First-principles data

r2SCAN+rVV10 predicts that Cu3SI (Pnma) has a total spin moment of 0.00 μB per formula unit. r2SCAN+U predicts that BaCeO2Cl (P4mm) has a total spin moment of 1.0 μB per formula unit. DFT-PBE predicts that Cs2NiVCl6 (I4/mmm) has a total spin moment of 0.00 μB per formula unit. DFT-r2SCAN gives V2Pt (I4/mmm) a total spin moment of 0.00 μB per formula unit. DFT-r2SCAN gives CaCuNiTe3 (P3) a total spin moment of 0.00 μB per formula unit. DFT-r2SCAN predicts that MnFe2Ni3 (P4/mmm) (remark: another spin order may be lower) has a total spin moment of 10.83 μB per formula unit. DFT-r2SCAN predicts that KTaN2 (Pna2_1) has a total spin moment of 0.00 μB per formula unit. LAK predicts that LiMgP (R-3m) has a total spin moment of 0.00 μB per formula unit. DFT-PBE predicts that MgMn2Cu13Sn11 (C2) (remark: another spin order may be lower) has a total spin moment of 5.37 μB per formula unit. DFT-r2SCAN predicts that potassium calcium iodide (Cmcm) has a total spin moment of 0.00 μB per formula unit. PBE+U gives La3CrSnO8 (Cmcm) (remark: another spin order may be lower) a total spin moment of 1.00 μB per formula unit. DFT-r2SCAN gives Sr5V2SbO10 (Cm) (remark: another spin order may be lower) a total spin moment of 3.01 μB per formula unit. DFT-r2SCAN predicts that MgNiGe (Pnma) has a total spin moment of 0.00 μB per formula unit. DFT-r2SCAN predicts that ZrH3 (Pm-3n) has a total spin moment of 0.00 μB per formula unit. DFT (LDA) predicts that UNiP2 (P4/nmm) (remark: another spin order may be lower) has a total spin moment of 0.93 μB per formula unit. r2SCAN0 gives potassium chloride a total spin moment of 0.00 μB per formula unit.